formula, space group, method, index of refraction at 589 nm for light polarized perpendicular to the c-axis, nc(589 nm)
Rb3SeF7, "P4/mbm, no. 127", r2SCAN shifted to the HSE06 gap, 1.59, 1.60